rhombohedral AlGa₁₂Zn₆ [R-3, rhombohedral] was studied in r²SCAN, where its unscreened free-electron (Drude) plasma energy equals 6.02 eV, its ħω of the lowest plasmon equals 13.58 eV, its −ε′/ε″ (633 nm) equals 1.5, its solar absorptance of an opaque sample equals 16 %, its daylight transmission at 10 nm thickness equals 12 % and its hyperbolic spectral bandwidth Δ(ħω) equals 0.00 eV.